| crystal | symmetry | method | direct optical absorption onset E$_{onset}$ at 1 μm⁻¹ [eV] | calculated absorption threshold measured from the band-gap energy [eV] | direct optical absorption onset E$_{onset}$ at 10 μm⁻¹ [eV] | α$_{dir}$(589 nm) [per μm] | ideal solar conversion efficiency of a 0.5 micron thick PV cell without phonon-assisted absorption [%] |
|---|---|---|---|---|---|---|---|
| C$_{4}$H$_{10}$SeSn | P2$_{1}$/c | r2SCAN+rVV10 shifted to the HSE06 gap | 4.14 | 0.03 | 5.97 | 0.00 | 0.0 |
| Mo$_{2}$Cs$_{3}$Cl$_{9}$ | P6$_{3}$/mmc | r2SCAN+U+rVV10 shifted to the HSE06 gap | 3.87 | 0.29 | 4.41 | 0.00 | 0.2 |